With r²SCAN+rVV10, we obtain for BaAgCs2Br5 (Cmc21) a NN Ag–Br separation of 2.63 angstrom, a NN Ba–Br separation of 3.14 angstrom and a NN Cs–Br separation of 3.53 angstrom. With r²SCAN, we obtain for Tm4Si2O7S3 (I41/amd) a NN Si–O separation of 1.62 angstrom, a NN Tm–O separation of 2.23 angstrom and a NN Tm–S separation of 2.73 angstrom. Calculations on PtSiAs (Pbca) with r²SCAN yield a NN Pt–Si separation of 2.38 angstrom and a NN Si–As separation of 2.39 angstrom. Calculations on Fe3Nb (Fm-3m) with r²SCAN yield a minimum Fe–Fe interatomic distance of 2.57 angstrom and a NN Nb–Fe separation of 2.57 angstrom.